First-principles data

Formula & Space group & Functional & Calculated density [g/cm3] \\
\hline
GaAl3Sb4 & I-42m & r2SCAN+D4 & 4.57 \\